{"formula": "Ta₂Co", "sg": "Pnma, #62", "xc": "DFT-PBE", "cell volume V [Å³]": 188.0, "number of atoms in the cell": 12}
{"formula": "Ti₃Ag", "sg": "P6₃/mmc, #194", "xc": "SCAN+rVV10", "cell volume V (Z = 2) [Å³]": 133.8}
{"formula": "Fe2MnSi", "sg": "Fm-3m", "xc": "DFT (r2SCAN)", "cell volume V (Z = 4) [Å³]": 172.6}
{"formula": "Ag5Au6Sb", "sg": "Immm", "xc": "DFT (r2SCAN)", "cell volume V (Z = 2) [Å³]": 432.7}
{"formula": "ZrTe2", "sg": "P-3m1", "xc": "DFT (LDA)", "cell volume V [Å³]": 85.59, "number of atoms in the cell": 3, "volume per atom [Å³]": 28.53}
{"formula": "NiTi₇O₁₆", "sg": "P1̄, #2", "xc": "DFT (r2SCAN)", "cell volume V (48 atoms) [Å³]": 480.0}
{"formula": "Li₂NbTaO₆", "sg": "R3̄, #148", "xc": "DFT-PBE", "cell volume V (hexagonal axes) [Å³]": 325.7, "number of formula units Z": 3}
{"formula": "Cd₂SeTe", "sg": "R3̄m, #166", "xc": "DFT-PBE", "cell volume V (hexagonal axes) [Å³]": 315.3, "number of atoms in the cell": 12}